Simulation summary

PBEsol+DMFT gives Mg3Mn2FePt6 (space group Cmmm) (remark: not the ground state) a largest paramagnetic-state d-shell local moment at long times of 3.965 μB and a largest instantaneous d-shell moment m_inst of 4.063 μB. PBEsol+DMFT predicts that tetragonal Co2PdNi (space group I-4m2) has a largest paramagnetic-state d-shell local moment at long times of 1.606 μB and a largest instantaneous d-shell moment m_inst of 1.878 μB. PBEsol+DMFT predicts that W4Co (space group I4/m) has a largest paramagnetic-state d-shell local moment at long times of 0.874 μB, a largest instantaneous d-shell moment m_inst of 1.635 μB and a QP mass enhancement of 1.746. PBEsol+DMFT predicts that orthorhombic TiRu2 (space group Cmmm) has a largest paramagnetic-state d-shell local moment at long times of 0.171 μB, a largest instantaneous d-shell moment m_inst of 1.571 μB and a QP mass enhancement of 1.208.